Calculated properties

Within r2SCAN, K2BaBe2F8 (space group R-3m) is found to have an electron eff. mass (ab plane) of 0.51 m0 and an electron effective mass along the c axis of 0.78 m0.
triclinic Br<sub>3</sub>CuGaI (space group No. 1) was studied in r2SCAN+rVV10, where its [110]-direction electron mass equals 0.38 m0, its conduction-band effective mass at 18° from [10−1] equals 0.53 m0 and its conduction-band effective mass at 3° from [01−1] equals 0.57 m0.
triclinic Li<sub>4</sub>NiO<sub>7</sub>Si<sub>2</sub> (space group No. 1) was studied in r2SCAN+U, where its conduction-band effective mass at 9° from [110] equals 23 m0 and its conduction-band effective mass at 14° from [1−11] equals 34 m0.
hexagonal K<sub>6</sub>P<sub>4</sub>W (space group No. 186) was studied in r2SCAN+rVV10, where its electron eff. mass (ab plane) equals 2.4 m0 and its electron effective mass along the c axis equals 3.0 m0.
Within r2SCAN+rVV10, tetragonal KMg<sub>2</sub>NaSb<sub>2</sub> (space group No. 99) is found to have an electron eff. mass (ab plane) of 0.68 m0 and an electron effective mass along the c axis of 0.40 m0.
Within r2SCAN, monoclinic Ba<sub>4</sub>NaO<sub>12</sub>Pu<sub>3</sub> (space group No. 12) is found to have an electron effective mass perpendicular to the ab plane of 16 m0 and an electron m* (∥ b) of 20 m0.
Within r2SCAN, Na2CaZrSi2O7F2 (space group P21/c) is found to have an electron effective mass along the c axis of 1.6 m0, an electron mass parallel to the a-axis of 6.2 m0 and an electron m* (∥ b) of 8.2 m0.
orthorhombic BaCrLa<sub>2</sub>O<sub>5</sub> (space group No. 71) was studied in r2SCAN+U, where its electron effective mass along the c axis equals 0.66 m0, its electron m* (∥ b) equals 1.0 m0 and its electron mass parallel to the a-axis equals 1.3 m0.
Within r2SCAN, monoclinic Bi<sub>2</sub>GaO<sub>6</sub>Sc (space group No. 14) is found to have a m<sub>e</sub>* at 8° from c of 0.48 m0, an electron effective mass m* along a direction tilted 8° from the reciprocal axis a* of 0.93 m0 and an electron m* (∥ b) of 1.2 m0.
Within r2SCAN, rhombohedral AuCrSe<sub>2</sub> (space group No. 166) is found to have an electron eff. mass (ab plane) of 0.68 m0 and an electron effective mass along the c axis of 0.70 m0.
Within r2SCAN, monoclinic F<sub>4</sub>PdZn (space group No. 15) is found to have a m<sub>e</sub>* at 3° from c of 3.9 m0 and an electron effective mass m* along a direction tilted 3° from the reciprocal axis a* of 7.1 m0.
Within r2SCAN+rVV10, orthorhombic AgCs<sub>2</sub>I<sub>5</sub> (space group No. 69) is found to have an electron m* (∥ b) of 0.15 m0 and an electron effective mass along the c axis of 18 m0.
triclinic AlMg<sub>3</sub>Mo<sub>5</sub>NaO<sub>20</sub> (space group No. 2) was studied in r2SCAN, where its effective mass of electrons at an angle of 12° to the crystallographic b axis equals 13 m0.
tetragonal Bi<sub>2</sub>CdCs<sub>2</sub>Mg (space group No. 115) was studied in r2SCAN+rVV10, where its electron eff. mass (ab plane) equals 0.10 m0 and its electron effective mass along the c axis equals 0.78 m0.
orthorhombic BrI<sub>2</sub>Pu (space group No. 71) was studied in r2SCAN+rVV10, where its electron m* (∥ b) equals 2.8 m0 and its electron mass parallel to the a-axis equals 7.1 m0.
monoclinic BaGeP<sub>2</sub> (space group No. 15) was studied in r2SCAN+rVV10, where its electron effective mass at 3° from the normal to the ab plane equals 0.84 m0 and its electron effective mass perpendicular to that direction equals 0.34 m0.
orthorhombic GeHfS<sub>4</sub> (space group No. 36) was studied in r2SCAN+rVV10, where its electron mass parallel to the a-axis equals 0.31 m0, its electron effective mass along the c axis equals 1.6 m0 and its electron m* (∥ b) equals 1.7 m0.
C20H20N6O8Zn (space group P-1) was studied in r2SCAN+rVV10, where its effective electron mass at 12° to the b* axis equals 3.6 m0 and its conduction-band effective mass at 2° from the a axis equals 11 m0.
Cu2U3O8(CO3)2(OH)2·4H2O (space group P-1) was studied in r2SCAN+rVV10, where its conduction-band effective mass at 5° from [111] equals 12 m0 and its conduction-band effective mass at 16° from [1−10] equals 50 m0.
Within r2SCAN+U, pyroxene CaCoGe<sub>2</sub>O<sub>6</sub> is found to have a m<sub>e</sub>* at 7° from c of 0.38 m0, an electron effective mass m* along a direction tilted 7° from the reciprocal axis a* of 0.39 m0 and an electron m* (∥ b) of 0.43 m0.
Within r2SCAN+rVV10, triclinic C<sub>10</sub>H<sub>12</sub>N<sub>4</sub>O<sub>5</sub> (space group No. 2) is found to have a conduction-band effective mass at 28° from [101] of 4.3 m0, an effective electron mass at 22° to the b* axis of 6.6 m0 and a conduction-band effective mass at 21° from [10−1] of 21 m0.
Within r2SCAN+rVV10, Ag(NO3)2 (space group P21/c) is found to have an electron effective mass along the c axis of 1.5 m0 and an electron m* (∥ b) of 3.6 m0.
orthorhombic LiN<sub>4</sub>Sc<sub>2</sub>Ta (space group No. 42) was studied in r2SCAN, where its electron mass parallel to the a-axis equals 0.34 m0, its electron effective mass along the c axis equals 0.35 m0 and its electron m* (∥ b) equals 4.6 m0.
tetragonal CsF<sub>5</sub>Sn (space group No. 123) was studied in r2SCAN, where its electron eff. mass (ab plane) equals 0.85 m0 and its electron effective mass along the c axis equals 0.58 m0.
monoclinic F<sub>6</sub>InVZn (space group No. 5) was studied in r2SCAN+U, where its conduction-band effective mass at 5° from [101] equals 10 m0.
rhombohedral I<sub>3</sub>RhTe<sub>6</sub> (space group No. 167) was studied in r2SCAN+rVV10, where its electron eff. mass (ab plane) equals 0.49 m0 and its electron effective mass along the c axis equals 0.19 m0.
Within r2SCAN, monoclinic AgBaF<sub>7</sub>Zn (space group No. 14) is found to have an electron mass parallel to the a-axis of 6.6 m0.
monoclinic Cs<sub>5</sub>Se<sub>5</sub>U (space group No. 12) was studied in r2SCAN+rVV10, where its electron m* (∥ b) equals 1.5 m0.
Within r2SCAN+rVV10, S2O5F2 (space group P-421c) is found to have an electron eff. mass (ab plane) of 0.73 m0 and an electron effective mass along the c axis of 0.87 m0.
Within r2SCAN+rVV10, monoclinic C<sub>13</sub>H<sub>9</sub>N<sub>3</sub>O<sub>2</sub> (space group No. 4) is found to have an electron m* (∥ b) of 12 m0 and an electron effective mass m* along a direction tilted 7° from the reciprocal axis a* of 21 m0.
hexagonal NiO<sub>3</sub>Sr (space group No. 186) was studied in r2SCAN+U, where its electron eff. mass (ab plane) equals 2.5 m0 and its electron effective mass along the c axis equals 1.4 m0.
Within r2SCAN, K3PdIn2O6 (space group C2/m) is found to have an electron mass parallel to the a-axis of 8.4 m0 and an electron m* (∥ b) of 14 m0.